Computed values

| crystal | space group | system | functional | remark | result |
|---|---|---|---|---|---|
| La2SiO5 | P21/c | Mg on La's site, site 4e at 0.01 0.12 0.23, in the growth that favours it most | r2SCAN with HSE06 band edges | further charges may be stable | formation energy with Fermi level at valence band top (charge +2) 0.09 eV; formation energy with Fermi level at valence band top (charge +1) 1.08 eV; formation energy with Fermi level at valence band top (charge 0) 2.77 eV; formation energy with Fermi level at valence band top (charge -1) 3.87 eV |
| Ru₃Al₂Si₃ | No. 2 | Hᵢ, in the growth that favours it most | r2SCAN with HSE06 band edges | - | formation energy with Fermi level at valence band top (charge +1) 1.40 eV; formation energy with Fermi level at valence band top (charge 0) 1.99 eV; formation energy with Fermi level at valence band top (charge -1) 2.63 eV |
| PbTiO3 | C2/c | Ni on Ti's site, site 4e at 0 0.7 0.25, in the growth that favours it most | r2SCAN with HSE06 band edges | further charges may be stable | formation energy with Fermi level at valence band top (charge 0) 1.12 eV; formation energy with Fermi level at valence band top (charge -1) 2.68 eV |
| ZrO₂ (zirconia) | No. 29 | Cu_Zr, in the growth that favours it most | r2SCAN with HSE06 band edges | further charges may be stable | formation energy with Fermi level at valence band top (charge +1) 2.26 eV; formation energy with Fermi level at valence band top (charge -1) 4.56 eV; formation energy with Fermi level at valence band top (charge -2) 6.47 eV; formation energy with Fermi level at valence band top (charge -3) 10.18 eV |
| KCu₄AsS₄ | No. 4 | Sᵢ, in the growth that favours it most | r2SCAN with HSE06 band edges | further charges may be stable | formation energy with Fermi level at valence band top (charge 0) 1.42 eV; formation energy with Fermi level at valence band top (charge -2) 4.43 eV |
| brownmillerite-type dicalcium aluminate | - | La_Ca, in the growth that favours it most | r2SCAN with HSE06 band edges | further charges may be stable | formation energy with Fermi level at valence band top (charge +1) -2.93 eV |
| thortveitite (Sc2Si2O7) | C2/m | interstitial Si, in the growth that favours it most | r2SCAN with HSE06 band edges | further charges may be stable | formation energy with Fermi level at valence band top (charge +4) -9.51 eV; formation energy with Fermi level at valence band top (charge +3) -5.95 eV; formation energy with Fermi level at valence band top (charge +2) -3.12 eV; formation energy with Fermi level at valence band top (charge +1) 1.00 eV; formation energy with Fermi level at valence band top (charge 0) 5.42 eV |
| Ca3Zn3Te2O12 | Ia-3d | La on Ca's site, in the growth that favours it most | r2SCAN with HSE06 band edges | - | formation energy with Fermi level at valence band top (charge +1) -2.77 eV |
| β-TaON | P21/c | Ni on Ta's site, in the growth that favours it most | r2SCAN with HSE06 band edges | further charges may be stable | formation energy with Fermi level at valence band top (charge +3) 2.50 eV; formation energy with Fermi level at valence band top (charge +2) 3.48 eV; formation energy with Fermi level at valence band top (charge +1) 4.84 eV; formation energy with Fermi level at valence band top (charge 0) 6.56 eV; formation energy with Fermi level at valence band top (charge -1) 7.96 eV; formation energy with Fermi level at valence band top (charge -2) 9.47 eV |
| RbBe₂P₃O₁₀ | No. 15 | Al_Be, in the growth that favours it most | r2SCAN with HSE06 band edges | - | formation energy with Fermi level at valence band top (charge +1) -3.02 eV; formation energy with Fermi level at valence band top (charge 0) 3.24 eV; formation energy with Fermi level at valence band top (charge -1) 7.66 eV |
| DyPS4 | I41/acd | N on S's site, site 32g at 0.07 0.0 0.84, in the growth that favours it most | r2SCAN with HSE06 band edges | - | formation energy with Fermi level at valence band top (charge +2) 1.85 eV; formation energy with Fermi level at valence band top (charge +1) 1.81 eV; formation energy with Fermi level at valence band top (charge 0) 2.26 eV; formation energy with Fermi level at valence band top (charge -1) 3.11 eV |
| AgCu2AsS4 | I-42m | Sr on Ag's site, in the growth that favours it most | r2SCAN with HSE06 band edges | - | formation energy with Fermi level at valence band top (charge +1) 0.84 eV; formation energy with Fermi level at valence band top (charge 0) 2.03 eV |
| Ge₃SiO₈ | No. 154 | Al_Si, in the growth that favours it most | r2SCAN with HSE06 band edges | further charges may be stable | formation energy with Fermi level at valence band top (charge 0) 1.95 eV; formation energy with Fermi level at valence band top (charge -1) 4.19 eV |
| ScAlCO | No. 186 | Cr_Sc, in the growth that favours it most | r2SCAN with HSE06 band edges | further charges may be stable | formation energy with Fermi level at valence band top (charge +3) 1.96 eV; formation energy with Fermi level at valence band top (charge +2) 1.39 eV; formation energy with Fermi level at valence band top (charge +1) 1.23 eV; formation energy with Fermi level at valence band top (charge 0) 1.00 eV |
| La3AgO6 | P2/m | interstitial La, in equilibrium with the phases into which the crystal would decompose | r2SCAN with HSE06 band edges | further charges may be stable | formation energy with Fermi level at valence band top (charge +3) -2.17 eV; formation energy with Fermi level at valence band top (charge +2) -0.97 eV; formation energy with Fermi level at valence band top (charge +1) 0.74 eV |
| nowackiite (Cu₆Zn₃As₄S₁₂) | - | Ge_As, site 3a at 0 0 0.31, in the growth that favours it most | r2SCAN with HSE06 band edges | - | formation energy with Fermi level at valence band top (charge 0) 1.06 eV; formation energy with Fermi level at valence band top (charge -1) 1.13 eV |
| Mg₂ZnN₂ | No. 139 | Zn_Mg, in equilibrium with the phases into which the crystal would decompose | r2SCAN with HSE06 band edges | - | formation energy with Fermi level at valence band top (charge +1) 0.72 eV |
| rutile zinc fluoride | No. 136 | Hᵢ, in the growth that favours it most | r2SCAN with HSE06 band edges | - | formation energy with Fermi level at valence band top (charge +1) -2.46 eV; formation energy with Fermi level at valence band top (charge -1) 7.73 eV |
| α-YSF | P4/nmm | Eu on Y's site, in the growth that favours it most | r2SCAN with HSE06 band edges | - | formation energy with Fermi level at valence band top (charge 0) 0.36 eV; formation energy with Fermi level at valence band top (charge -1) 1.89 eV; formation energy with Fermi level at valence band top (charge -2) 5.12 eV |
| AgMg₂InSe₄ | No. 8 | Li_Mg, site 2a at 0.23 0 0.58, in the growth that favours it most | r2SCAN+rVV10 with HSE06 band edges | - | formation energy with Fermi level at valence band top (charge +1) 1.14 eV; formation energy with Fermi level at valence band top (charge 0) 0.69 eV; formation energy with Fermi level at valence band top (charge -1) 0.83 eV |
| tetragonal aluminum sulfide | - | Tm_Al, site 16h at 0 0.02 0.67, in the growth that favours it most | r2SCAN with HSE06 band edges | - | formation energy with Fermi level at valence band top (charge 0) 0.81 eV |
| Al₇BN₈ | No. 8 | Mg_Al, site 4b at 0.34 0.24 0.17, in the growth that favours it most | r2SCAN with HSE06 band edges | further charges may be stable | formation energy with Fermi level at valence band top (charge +3) -0.41 eV; formation energy with Fermi level at valence band top (charge +2) -0.41 eV; formation energy with Fermi level at valence band top (charge +1) 0.73 eV; formation energy with Fermi level at valence band top (charge -1) 2.99 eV |
| BaSr₃F₈ | No. 221 | La_Sr, in the growth that favours it most | r2SCAN with HSE06 band edges | further charges may be stable | formation energy with Fermi level at valence band top (charge +1) -7.07 eV |
| MgCdSe₂ | No. 160 | Cd_Se, site 3a at 0 0 0.88, in the growth that favours it most | r2SCAN+rVV10 with HSE06 band edges | - | formation energy with Fermi level at valence band top (charge +4) 0.01 eV; formation energy with Fermi level at valence band top (charge +3) -0.17 eV; formation energy with Fermi level at valence band top (charge +2) -0.25 eV; formation energy with Fermi level at valence band top (charge +1) 1.17 eV; formation energy with Fermi level at valence band top (charge 0) 2.66 eV; formation energy with Fermi level at valence band top (charge -1) 5.15 eV |
| Ag₂CdSnSe₃S | No. 8 | N_S, in the growth that favours it most | r2SCAN+rVV10 with HSE06 band edges | further charges may be stable | formation energy with Fermi level at valence band top (charge -1) 4.00 eV |
| InAlSb₂ | No. 122 | Alᵢ, in the growth that favours it most | r2SCAN+rVV10 with HSE06 band edges | - | formation energy with Fermi level at valence band top (charge +3) 1.90 eV; formation energy with Fermi level at valence band top (charge +2) 1.65 eV; formation energy with Fermi level at valence band top (charge 0) 2.80 eV |
| IrS2 | Pnma | Cl on S's site, site 4c at 0.49 0.25 0.72, in the growth that favours it most | r2SCAN with HSE06 band edges | further charges may be stable | formation energy with Fermi level at valence band top (charge +1) 0.28 eV; formation energy with Fermi level at valence band top (charge 0) 1.36 eV |
| h-BN | P63/mmc | B on N's site, in the growth that favours it most | r2SCAN+rVV10 with HSE06 band edges | - | formation energy with Fermi level at valence band top (charge +1) 3.37 eV; formation energy with Fermi level at valence band top (charge 0) 4.65 eV; formation energy with Fermi level at valence band top (charge -1) 7.92 eV; formation energy with Fermi level at valence band top (charge -2) 12.33 eV |
| NdSF | No. 129 | V_S, in the growth that favours it most | r2SCAN with HSE06 band edges | further charges may be stable | formation energy with Fermi level at valence band top (charge +2) -3.20 eV; formation energy with Fermi level at valence band top (charge +1) -1.23 eV |
| Ca₂VO₄Cl | No. 57 | S_Cl, in the growth that favours it most | r2SCAN with HSE06 band edges | - | formation energy with Fermi level at valence band top (charge +3) -2.34 eV; formation energy with Fermi level at valence band top (charge +2) -1.63 eV; formation energy with Fermi level at valence band top (charge +1) -0.57 eV; formation energy with Fermi level at valence band top (charge 0) 1.18 eV; formation energy with Fermi level at valence band top (charge -1) 3.90 eV |
| Sr2ZnSbP | P21/m | O on P's site, in the growth that favours it most | r2SCAN+rVV10 with HSE06 band edges | - | formation energy with Fermi level at valence band top (charge +1) 0.91 eV; formation energy with Fermi level at valence band top (charge 0) 1.53 eV; formation energy with Fermi level at valence band top (charge -1) 2.36 eV |
| LaY₃O₆ | No. 5 | La_Y, site 4c at 0.24 0.28 0.74, in the growth that favours it most | r2SCAN with HSE06 band edges | further charges may be stable | formation energy with Fermi level at valence band top (charge 0) 0.07 eV; formation energy with Fermi level at valence band top (charge -1) 4.93 eV |